Computed values

trigonal ordered In0.5Ga0.5As0.5P0.5 [P3m1]
functional: GGA-PBE
cell volume V (4 atoms): 100.4 Å³

B1 rubidium hydride
functional: vdW-DF3-opt2
unit cell volume: 208.6 Å³
number of atoms in the cell: 8
volume per atom: 26.07 Å³

In2AlGaS4 [C2]
functional: GGA-PBEsol
cell volume: 412.8 Å³
number of formula units Z: 2

cubic W7Ta [Im-3m]
functional: r²SCAN
unit cell volume: 257.4 Å³
number of formula units Z: 2

monoclinic Hg3SSe2 [Cc]
functional: PET-OMAD-S (machine-learned potential)
cell volume (Z = 4): 662.4 Å³

Hf6O [P-31m]
functional: HSE
unit-cell volume (7 atoms): 137.6 Å³

hexagonal CuYSi [P-6m2]
functional: r²SCAN
unit cell volume: 56.49 Å³
number of atoms in the cell: 3

MgHgSe2 [I-42d]
functional: BEEF-vdW
volume of the conventional unit cell: 470.1 Å³
number of formula units Z: 4
volume per atom: 29.38 Å³

orthorhombic PbHf3 [Cmcm]
functional: BEEF-vdW
remark: doubtful
cell volume (Z = 4): 360.6 Å³

monoclinic InSc15Fe7SrS32 [Cm]
functional: HSE
unit cell volume: 2406 Å³
number of atoms in the cell: 112

orthorhombic Co4Ir3 [Immm]
functional: SevenNet-0 (machine-learned potential)
cell volume V: 174.0 Å³
number of formula units Z: 2

Ga6AlN3As4 [R3m]
functional: r²SCAN
volume of the conventional unit cell (hexagonal axes): 738.4 Å³
number of atoms in the cell: 42

hexagonal PbZnHf4C2 [P-6m2]
functional: MACE-MPA-0 (machine-learned potential)
unit-cell volume: 137.2 Å³
number of atoms in the cell: 8

tetragonal Sn3CuBa [I4mm]
functional: r2SCAN+rVV10
unit cell volume: 264.2 Å³
number of atoms in the cell: 10

triclinic C14H15NO2 [P-1]
functional: r2SCAN+rVV10
unit cell volume (Z = 2): 537.6 Å³
volume per atom: 8.400 Å³

trigonal WNbSe2Te2 [P3m1]
functional: rev-vdW-DF2
unit cell volume (Z = 1): 142.2 Å³

orthorhombic Pb2V3O18Se5 [Pnma]
functional: LAK
unit cell volume: 1692 Å³
number of atoms in the cell: 112
volume per atom: 15.11 Å³

monoclinic GaOsCo3 [Cm]
functional: MACE-MPA-0 (machine-learned potential)
volume of the conventional unit cell: 120.4 Å³
number of atoms in the cell: 10

trigonal VTiBr6 [P-31m]
functional: HSE06+D3(BJ)
volume of the conventional unit cell (Z = 1): 216.1 Å³
volume per atom: 27.01 Å³

perovskite neodymium scandate
functional: vdW-DF3-opt2
cell volume (20 atoms): 258.2 Å³
volume per atom: 12.91 Å³

cubic U3SrK4O12 [Im-3m]
functional: r²SCAN
unit cell volume (40 atoms): 659.2 Å³

hexagonal AlNb2ZrC2 [P6_3/mmc]
functional: PET-OMAD-S (machine-learned potential)
unit cell volume (Z = 2): 166.4 Å³

orthorhombic Ni5Fe2 [Immm]
functional: GGA-PBE
unit cell volume: 156.1 Å³
number of atoms in the cell: 14
volume per atom: 11.15 Å³

LaVSe3 [Pnma]
functional: r²SCAN
volume of the conventional unit cell (Z = 4): 456.0 Å³